Computed values

According to r²SCAN, YCrOTe2 (C2/m) (at a temperature of 600 K) (remark: metallic, and in good metals electrons carry most of the heat; the lattice part leaves out scattering by electrons, so may be too high) has a lattice thermal conductivity along the a axis of 1.5 W m⁻¹ K⁻¹, a lattice thermal conductivity κ_l in the b direction of 2.5 W m⁻¹ K⁻¹ and a LTC along the c-axis of 0.93 W m⁻¹ K⁻¹.

According to r2SCAN+rVV10, Ba2Zr6BCl17 (I4/m) has a Ba-site V_zz of -9.00 ×10²¹ V/m², an asymmetry parameter η of the Ba EFG tensor of 0.00, a magnitude of e²qQ/h at the Ba site of 51.3 MHz, a Ba NQR frequency ν_NQR (highest line) of 25.7 MHz, a B-site V_zz of 0.051 ×10²¹ V/m² and an asymmetry parameter η of the B EFG tensor of 0.00.

According to HSE06, Ca5SnBr12 (C2/m) has a calculated band gap of 4.2 eV.

At the r²SCAN level, AgNbS3 (Cmcm) shows a C11 of 177 GPa, a C12 of 39.4 GPa, a C13 of 48.2 GPa, a C22 of 110 GPa, a C23 of 72.7 GPa and a C33 of 232 GPa.